Calculated properties

- AgBaSF in No. 129, H_i, in the growth limit that most favours this defect: r2SCAN with HSE06 band edges (remark: further charges may be stable) formation energy with Fermi level in mid gap 1.66 eV
- AlCd2AgS4 in No. 121, Li_Cd, in the growth limit that most favours this defect: r2SCAN with HSE06 band edges (remark: further charges may be stable) formation energy with Fermi level in mid gap 0.26 eV
- tetragonal MoZnSr2O6, Al_Zn, in the growth limit that most favours this defect: r2SCAN with HSE06 band edges (remark: further charges may be stable) formation energy with Fermi level in mid gap -1.33 eV
- monoclinic WZnSr2O6, Zn_Sr, in the growth limit that most favours this defect: r2SCAN with HSE06 band edges (remark: further charges may be stable; The perfect crystal gains by a distortion that a defect or a carrier set off in another calculation, so it is probably unstable at 0 K, and these numbers are for the undistorted form) formation energy with Fermi level in mid gap 1.76 eV
- MoTe2 in No. 187, H_i, in the growth limit that most favours this defect: r2SCAN+rVV10 with HSE06 band edges formation energy with Fermi level in mid gap 1.13 eV
- CaBaTe4 in No. 125, As_Te, in the growth limit that most favours this defect: r2SCAN+rVV10 with HSE06 band edges formation energy with Fermi level in mid gap 0.80 eV
- ScCuSrSe2S in No. 63, Vac_Sc, in the growth limit that most favours this defect: r2SCAN with HSE06 band edges formation energy with Fermi level in mid gap 1.11 eV
- Ba3Si4P6 in P21/m, N on P's site, site 4f at 0.29 0.0 0.18, in the growth that favours it most: r2SCAN with HSE06 band edges formation energy with Fermi level in mid gap 1.23 eV